Compound, Symmetry, Method, Remark, Total magnetic moment per formula unit [μB]
cubic Laves phase PrMg2, -, DFT (PBE), 4f moments left out, 0.00
IrBiSb, P21/c, r2SCAN meta-GGA, -, 0.00
Ta2SeS3, P-3m1, r2SCAN meta-GGA, -, 0.00
Sn2NbSiS6, P1, r2SCAN+rVV10, -, 0.00
HfSe2S, P21/m, HSEsol, -, 0.00
CsTa13GaBi4, P2/m, r2SCAN meta-GGA, -, 0.00
MnSiN2, Pna21, DFT-LDA, -, 0.00
Mg2Ni3Ge, R-3m, r2SCAN meta-GGA, -, 0.00
Li2CrO2, P-3m1, revTPSS, another spin order may be lower, 2.01
PH3S, P-1, r2SCAN+rVV10, -, 0.00
MnPd4Au, P-1, DFT (PBEsol), -, 0.00
MoPt3, Pmmm, r2SCAN meta-GGA, -, 0.00
Ta3MoC4, Pm-3m, r2SCAN meta-GGA, -, 0.00
Tl2AgVS4, C2/c, r2SCAN+rVV10, -, 0.00
Sc2GeTe4, C2/m, r2SCAN meta-GGA, -, 0.00
Cu2VO4, I41/amd, r2SCAN meta-GGA, -, 1.00
YCu3O4, Pm-3n, r2SCAN meta-GGA, -, 0.00
Li2VF6, P-31m, mTASK, -, 1.00
Si3BN5, C2/m, r2SCAN meta-GGA, -, 0.00
BaPbSi2O6, Fm-3m, HSE06 hybrid DFT, -, 0.00
ReRu3Si2, P4/mmm, r2SCAN meta-GGA, -, 0.00
Cs4CrTe4, I-42m, BEEF-vdW, another spin order may be lower, 2.00
FeGe2F6, P-1, HSE06 hybrid DFT, another spin order may be lower, 4.00
BaAgFe4O8, C2/m, r2SCAN+U, -, 1.00